Formula, Space group, Case, Method, Energy of formation [eV/atom]
magnesium rhodium cobalt carbide (MgRh₂CoC), P4/mmm, -, SevenNet-l3i5 (machine-learned potential), -0.2
cubic perovskite IrBaO₃, -, -, vdW-DF-cx, -1.7
TlBa₂Cu₂CmO₇, Pmm2, -, r2SCAN+U, -2.1
Zn₀.₉₃₃Cr₀.₀₆₇Te, F-43m, randomly substituted solid solution, r2SCAN+rVV10, -0.5
C₁₀H₁₄ClMnN₅O₅, P-1, -, r2SCAN+rVV10, -0.3
Ca4MgB3N6, Im-3m, -, r²SCAN, -1.3
NiOs2O6, P42/mnm, -, r2SCAN+U, -1.3
intermetallic Y₂ZnGa, P4/mmm, -, MS2, -0.5
molybdenum chromium ruthenium nitride (Mo₂CrRuN₄), P-3m1, -, HSE, 0.0
BaMo2O7, P21/c, -, r²SCAN, -2.5
Ge0.629Pb0.371Te, R3m, random alloy, r2SCAN+rVV10, -0.2
intermetallic Mg₂Ag₅Ga₅, C2/m, -, r²SCAN, 0.0
intermetallic Hf₈CuRuRh₂, I4/mmm, -, PET-MAD-S 1.6 (machine-learned potential), -0.5
La2Zn5Si3, P-4m2, -, r²SCAN, -0.4
niobium ruthenium boride (NbRuB₃), Cmcm, -, r²SCAN, -0.6
sodalite-type Al₆Ca₄O₁₃, -, -, r2SCAN+rVV10, -3.3